hybrid DFT (HSE06) gives WLi4O5 (I4, #79) a volume of the unit cell (20 atoms) of 178.4 Å³. DFT (LDA) gives Cs2SnI6 (Fm-3m) a unit cell volume of 1465 Å³ and a number of atoms in the cell of 36.